{"compound": "BaNbF₇", "space_group": "Pa-3, No. 205", "method": "r²SCAN", "volume [Å³ per atom]": 13.5}
{"compound": "Rb₃CePu₂S₆", "space_group": "C2/m, No. 12", "method": "r²SCAN+rVV10", "sizes of spin moments (with spin-orbit coupling, Ce) [μB]": 1.01, "sizes of spin moments (with spin-orbit coupling, Pu) [μB]": 4.56, "net spin moment (with spin-orbit coupling) [μB per formula unit]": 10.68}
{"compound": "CuHg₂AlTe₄", "space_group": "I-42m, No. 121", "system": "temperature: 600, bands: hse06, carriers: holes, doping: 19", "method": "phonons at Γ and the response to a field (r²SCAN)", "static permittivity, as AMSET was given it": 17.7, "polar phonon's effective energy [meV]": 11}
{"compound": "Hf₃NbN", "space_group": "Pm-3m, No. 221", "method": "r²SCAN", "colour CIELAB (L*)": 78, "colour CIELAB (a*)": 1, "colour CIELAB (b*)": 6, "colour CIELAB (C*)": 6}
{"compound": "Ag₂MgGeS₂Te₂", "space_group": "Fmm2, No. 42", "method": "HSE06", "theoretical band gap [eV]": 0.67}
{"compound": "Rb2NaVOF5", "space_group": "I4mm", "system": "at 300 K", "method": "r²SCAN+U", "lattice thermal conductivity within one 100 nm grain (a) [W/(m K)]": 1.6, "lattice thermal conductivity within one 100 nm grain (b) [W/(m K)]": 1.6, "lattice thermal conductivity within one 100 nm grain (c) [W/(m K)]": 1.5}
{"compound": "a-As₁₀Ge₂₅Se₆₅", "method": "r²SCAN with HSE06's shift", "remark": "a learned potential made the glass", "refractive index at 1550 nm": 2.500}
{"compound": "HfMoZrCN₂", "space_group": "Cmcm, No. 63", "method": "HSE06", "density of states within about 0.4 eV of the Fermi level [states/eV per atom]": 0.434}
{"compound": "SrMgAgGa2", "space_group": "Imm2", "method": "r²SCAN", "bulk modulus [GPa]": 53}
{"compound": "Cs₃ThU₂O₉", "space_group": "P3m1, No. 156", "method": "r²SCAN+U", "net spin moment (with spin-orbit coupling) [μB per formula unit]": 0.94}
{"compound": "Ca₄BiNTe", "space_group": "Cmcm, No. 63", "system": "T/K = 300", "method": "r²SCAN+rVV10", "frequency below which heat is carried (50%) [cm-1]": 37, "frequency below which heat is carried (90%) [cm-1]": 200}
{"compound": "AgZn", "space_group": "Cm, No. 8", "method": "r²SCAN", "permittivity at 633 nm (ε1)": -16, "permittivity at 633 nm (ε2)": 15}
{"compound": "amorphous Al78P12Si10 oxide", "method": "r²SCAN+rVV10", "remark": "a learned potential made the glass", "Cahill-Pohl minimum thermal conductivity at 300 K [W/(m K)]": 1.3, "Cahill-Pohl minimum thermal conductivity at high temperature [W/(m K)]": 1.6, "longitudinal speed of sound [km/s]": 7.12, "transverse speed of sound [km/s]": 4.01}
{"compound": "Sc9ZrAl2", "space_group": "P4/mmm", "method": "r²SCAN", "plasma frequency [eV]": 1.49, "rms Fermi velocity [×10⁵ m/s]": 1.41, "resistivity times mean free path [×10⁻¹⁶ Ω m²]": 33.6, "lowest plasma frequency [eV]": 1.42, "highest plasma frequency [eV]": 1.62, "resistivity times mean free path along best axis [×10⁻¹⁶ Ω m²]": 29.1}
{"compound": "thorium nitride fluoride", "space_group": "R-3m, No. 166", "system": "mobile electrons", "method": "HSE06 with spin–orbit coupling", "highest power factor over relaxation time (300 K) [×10¹⁰ W/(m K² s)]": 17, "highest power factor over relaxation time (600 K) [×10¹⁰ W/(m K² s)]": 32, "highest power factor over relaxation time (900 K) [×10¹⁰ W/(m K² s)]": 45}
{"compound": "CaLa₂Sn", "space_group": "P4/mmm, No. 123", "method": "r²SCAN", "interband ε2 (3 eV)": 11, "interband ε2 (5 eV)": 7.6}